Computed values

* cubic NaAcAu2 in No. 225: DFT (r2SCAN) cell volume (16 atoms) 415.2 Å³
* Se in Cmcm: r2SCAN+rVV10 volume of the conventional unit cell (8 atoms) 233.8 Å³
* orthorhombic Ga3As2N in No. 36: PW91 volume of the unit cell 457.5 Å³, number of formula units Z 4
* In2Au2Sn3 in I4/mmm: PET-OMat-S (machine-learned potential) unit cell volume 345.5 Å³, number of formula units Z 2
* WSe2 in R3m: HSE06+D3 unit cell volume (hexagonal axes, 9 atoms) 170.8 Å³
* tetragonal TaMnNiRh in No. 119: hybrid DFT (HSE06) (remark: doubtful: it relaxed to a cell whose proportions differ from the given one's by over 8%) unit cell volume 113.6 Å³, number of formula units Z 2
* orthorhombic Ba2La2Mn4O11 in No. 65: DFT (r2SCAN) cell volume (38 atoms) 487.5 Å³
* monoclinic YMg5Al9C10 in No. 8: r2SCANh unit cell volume 592.0 Å³, number of formula units Z 2
* orthorhombic Ca2ZrTiO6 in No. 38: DFT-PBEsol unit cell volume 258.1 Å³, number of formula units Z 2, volume per atom 12.91 Å³
* orthorhombic WCrO6 in No. 35: PET-OMat-S (machine-learned potential) unit cell volume (Z = 4) 436.2 Å³
* hexagonal CaGaSn in No. 194: DFT-PBEsol unit cell volume 298.1 Å³, number of atoms in the cell 12
* orthorhombic GeSi2 in No. 74: rMS-RPBEl unit cell volume 254.4 Å³, number of formula units Z 4
* tetragonal Pt2TiCu9 in No. 123: MACE-MPA-0 (machine-learned potential) unit cell volume 156.2 Å³, number of formula units Z 1
* orthorhombic ordered AgHgCl1.5Br0.5 in No. 25: DFT-PBE unit-cell volume (8 atoms) 218.1 Å³
* orthorhombic Cu3Ag2Sn in No. 38: DFT (r2SCAN) unit cell volume 183.2 Å³, number of atoms in the cell 12, volume per atom 15.27 Å³
* K2HfF6 in P-62m: DFT (LDA) cell volume V (9 atoms) 114.4 Å³
* Sr2PdTiO6 in C2/m: DFT-PBEsol unit cell volume (20 atoms) 236.0 Å³
* tetragonal AgCu2BiSe4 in No. 121: SG4 cell volume V 387.3 Å³, number of formula units Z 2
* rhombohedral SrMgPdGa in No. 160: DFT (r2SCAN) unit cell volume (hexagonal axes) 297.6 Å³, number of atoms in the cell 12
* monoclinic HfMoZrTi2N5 in No. 8: DFT (r2SCAN) cell volume (20 atoms) 213.1 Å³
* CrB-type NbB: hybrid DFT (HSE06) volume of the conventional unit cell (8 atoms) 90.11 Å³, volume per atom 11.26 Å³
* trigonal BaAlSiH in No. 156: PET-MAD-S 1.6 (machine-learned potential) conventional cell volume (Z = 1) 84.60 Å³
* zircon ThGeO4: r2SCAN+D3(BJ) volume of the conventional unit cell 343.2 Å³, number of atoms in the cell 24
* tetragonal Ta2Co in No. 140: r2SCAN+SOC volume of the unit cell 183.3 Å³, number of atoms in the cell 12, volume per atom 15.27 Å³